First-principles data

Within DFT (PBEsol), α-PbBiVO₅ is found to have a cell volume (Z = 2) of 251.7 Å³ and a volume per atom of 15.73 Å³.
ordered Cs₀.₂Li₀.₈Cl (Amm2, No. 38) was studied in DFT (PBE), where its unit cell volume equals 483.2 Å³ and its number of atoms in the cell equals 20.
Within MACE-MPA-0 (machine-learned potential), Sr2CoOsO6 (I4/m) is found to have a volume of the conventional unit cell (20 atoms) of 255.5 Å³ and a volume per atom of 12.77 Å³.
Within DFT (PBEsol), Hf1 Si4 Ta2 Ti1 (Pmmm, No. 47) is found to have a volume of the unit cell of 123.9 Å³ and a number of atoms in the cell of 8.
Within vdW-DF-cx, Lu1 Na1 O2 (P6₃/mmc, No. 194) is found to have a conventional cell volume (8 atoms) of 107.4 Å³.
Within r²SCAN+SOC, CsZnTlF4 (I4mm) is found to have a unit cell volume (14 atoms) of 255.2 Å³.
Within PET-MAD-S 1.6 (machine-learned potential), Ba3 Ca1 Se3 Te1 (Amm2, No. 38) is found to have a volume of the unit cell of 567.8 Å³ and a number of formula units Z of 2.
Ru2 Ta1 Yb1 (P4/mmm, No. 123) was studied in r2SCAN meta-GGA, where its cell volume V (4 atoms) equals 68.80 Å³.
C3 N1 Zr4 (Pm-3m, No. 221) was studied in SevenNet-l3i5 (machine-learned potential), where its volume of the conventional unit cell equals 103.8 Å³ and its number of atoms in the cell equals 8.
Re1 W3 (Pm-3n, No. 223) was studied in revPBE, where its unit cell volume (8 atoms) equals 129.6 Å³.
Sr2ZrCl8 (P21/c) was studied in r²SCAN+rVV10, where its unit-cell volume equals 636.2 Å³ and its number of formula units Z equals 2.
L12 MnZn3 (Pm-3m) was studied in r2SCAN meta-GGA, where its cell volume equals 55.36 Å³ and its number of formula units Z equals 1.
Fe6OF11 (Amm2) was studied in r²SCAN+U, where its cell volume V (Z = 2) equals 431.3 Å³ and its volume per atom equals 11.98 Å³.
Hf2 O8 Si1 W1 (P3m1, No. 156) was studied in MACE-MPA-0 (machine-learned potential), where its cell volume equals 311.8 Å³ and its number of atoms in the cell equals 12.
CsCuMgS2 (Cmme) was studied in r²SCAN+rVV10, where its cell volume equals 505.8 Å³, its number of formula units Z equals 4 and its volume per atom equals 25.29 Å³.
Sc1 Si2 Y1 (Amm2, No. 38) was studied in DFT-LDA, where its volume of the unit cell (8 atoms) equals 151.9 Å³.
Within DFT (PBE), Te1 Y1 (P-6m2, No. 187) is found to have a volume of the unit cell (Z = 1) of 59.18 Å³ and a volume per atom of 29.59 Å³.
Within DFT (PBEsol), Mn2Co2Ni5 (C2/m) is found to have a volume of the conventional unit cell (Z = 2) of 192.5 Å³.
Al1 Cu2 In1 Se2 Te2 (P1, No. 1) was studied in r²SCAN+D4, where its unit-cell volume equals 204.0 Å³, its number of formula units Z equals 1 and its volume per atom equals 25.51 Å³.
Within r2SCAN meta-GGA, Ce1 P4 Pu3 (Cmmm, No. 65) is found to have a unit-cell volume (16 atoms) of 383.2 Å³.
In2 Se1 Te1 (R3m, No. 160) was studied in rev-vdW-DF2, where its unit cell volume (hexagonal axes) equals 404.2 Å³ and its number of formula units Z equals 3.
Within SevenNet-0 (machine-learned potential), rhombohedral In₂O₃ is found to have a unit cell volume (hexagonal axes) of 398.6 Å³, a number of atoms in the cell of 30 and a volume per atom of 13.29 Å³.
Co1 Ge1 Li1 V1 (F-43m, No. 216) was studied in r2SCAN meta-GGA, where its unit cell volume equals 189.3 Å³, its number of formula units Z equals 4 and its volume per atom equals 11.83 Å³.
Within DFT (PBEsol), rock-salt RbCl (Fm-3m, No. 225) is found to have a unit cell volume (Z = 4) of 280.2 Å³.